Computed values

According to PBE, rhombohedral AuAgPb6 (R-3m, no. 166) has a unit cell volume (hexagonal axes, Z = 3) of 693.7 Å³ and a volume per atom of 28.90 Å³.

At the HSE06 level, hexagonal Ti3W3Ge2Si (P-62m, no. 189) shows a unit cell volume (Z = 1) of 137.7 Å³ and a volume per atom of 15.30 Å³.

At the vdW-DF level, Pd3Pb (Pm-3m) shows a unit cell volume (Z = 1) of 75.18 Å³ and a volume per atom of 18.79 Å³.

According to SOGGA, trigonal Hf4Si2CP (P-3m1, no. 164) has a unit cell volume (Z = 1) of 130.7 Å³.

According to r2SCAN, orthorhombic FeNi (Pmma, no. 51) has a unit cell volume of 45.04 Å³ and a number of atoms in the cell of 4.

According to r2SCAN+rVV10, monoclinic Y3BiSe6 (P21/m, no. 11) has a unit cell volume (Z = 2) of 538.0 Å³.

At the r2SCAN level, HfGaAl2 (I4/mmm) shows a unit cell volume of 136.0 Å³ and a number of atoms in the cell of 8.

At the HSE06 level, hexagonal LiTaO2 (P63/mmc, no. 194) shows a unit cell volume (Z = 2) of 75.54 Å³ and a volume per atom of 9.442 Å³.

At the r2SCAN level, hexagonal Ti2Te (P63/mmc, no. 194) shows a unit cell volume of 121.1 Å³, a number of formula units Z of 2 and a volume per atom of 20.18 Å³.

At the r2SCAN level, tetragonal Nb2VO3 (P4/mmm, no. 123) shows a unit cell volume (6 atoms) of 71.22 Å³.

According to r2SCAN+U, cubic Sr2CrVO6 (Fm-3m, no. 225) has a unit cell volume of 452.8 Å³ and a number of atoms in the cell of 40.

At the r2SCAN level, orthorhombic ScFe3B4 (Cmcm, no. 63) shows a unit cell volume (Z = 4) of 286.4 Å³.

According to BEEF-vdW, rhombohedral K3Pd8Hg (R3m, no. 160) has a unit cell volume (hexagonal axes, Z = 3) of 775.8 Å³.

At the PBE level, CaPbMg4S6O24 (P-3) shows a unit cell volume of 480.1 Å³, a number of atoms in the cell of 36 and a volume per atom of 13.34 Å³.

At the r2SCAN level, orthorhombic Sr2Ag5In4 (Fmmm, no. 69) shows a unit cell volume (44 atoms) of 1102 Å³.

At the PBEsol level, monoclinic Ba3Ag2Bi4 (C2/m, no. 12) shows a unit cell volume of 614.5 Å³ and a number of formula units Z of 2.

According to r2SCAN+D3(BJ), YInI (P-3m1) has a unit cell volume of 197.1 Å³ and a number of atoms in the cell of 6.

According to PBE, ErCoAl (Amm2) has a unit cell volume (24 atoms) of 411.1 Å³.

At the LDA level, cubic In4As3P (P-43m, no. 215) shows a unit cell volume (8 atoms) of 215.4 Å³ and a volume per atom of 26.93 Å³.

According to r2SCAN+rVV10, triclinic C13H11IN2O4S (P-1, no. 2) has a unit cell volume of 691.8 Å³, a number of formula units Z of 2 and a volume per atom of 10.81 Å³.

At the HSE06 level, tetragonal Ba2MoWO8 (I-4, no. 82) shows a unit cell volume (24 atoms) of 405.8 Å³ and a volume per atom of 16.91 Å³.

At the SevenNet-0 (machine-learned potential) level, In4Al3PAs6 (R3m) shows a unit cell volume (hexagonal axes, 42 atoms) of 1111 Å³.

According to r2SCAN, hexagonal Y2CuAs2 (P63/mmc, no. 194) has a unit cell volume (10 atoms) of 209.9 Å³ and a volume per atom of 20.99 Å³.

According to HSE06, monoclinic LaAlTiO5 (C2/c, no. 15) has a unit cell volume of 399.9 Å³, a number of formula units Z of 4 and a volume per atom of 12.50 Å³.